Ti2Ni4AlGe (P4/mmm) by r2SCAN → E<sub>form</sub> -0.57 eV/atom
Pb<sub>2</sub>Cd<sub>2</sub>S<sub>3</sub>Te (P4mm) by SCAN (remark: doubtful: it includes the strain energy of another functional's geometry) → E<sub>form</sub> -0.49 eV/atom
NaBiTiReO<sub>6</sub> (R3) by HSE06 → E<sub>form</sub> -1.92 eV/atom
Ba<sub>6</sub>ZrS<sub>8</sub> (Fm-3m) by HSE06 → E<sub>form</sub> -2.21 eV/atom
Ba<sub>2</sub>Pd<sub>3</sub>AgGa<sub>4</sub> (P-4m2) by r2SCAN → E<sub>form</sub> -0.59 eV/atom
Al<sub>2</sub>GeTe (I-42d) by HSEsol → E<sub>form</sub> -0.26 eV/atom
Fe<sub>2</sub>Co<sub>2</sub>Ge (R-3m) by r2SCAN → E<sub>form</sub> -0.13 eV/atom
RbHgRhF6 (P312) by r2SCAN → E<sub>form</sub> -2.05 eV/atom
BaGdO<sub>3</sub> (Imma) by r2SCAN → E<sub>form</sub> -2.94 eV/atom
K<sub>2</sub>LiCrBr<sub>6</sub> (P-3m1) by r²SCAN+U+rVV10 → E<sub>form</sub> -1.54 eV/atom
YB<sub>2</sub>C (Pmma) by mBEEF (remark: doubtful: it includes the strain energy of another functional's geometry) → E<sub>form</sub> -0.51 eV/atom
NH<sub>4</sub>VBr<sub>3</sub> (P6<sub>3</sub>) by r²SCAN+U+rVV10 → E<sub>form</sub> -0.80 eV/atom
laitakarite (Bi4Se3) (R-3m) by rSCAN (remark: doubtful: it includes the strain energy of another functional's geometry) → E<sub>form</sub> -0.30 eV/atom
CsFeAlH6 (P312) by r²SCAN+rVV10 → E<sub>form</sub> -0.23 eV/atom
Ti<sub>3</sub>Al<sub>2</sub> (I4/mmm) by r2SCAN → E<sub>form</sub> -0.36 eV/atom
Sr<sub>2</sub>YO<sub>3</sub> (Immm) by r2SCAN → E<sub>form</sub> -2.92 eV/atom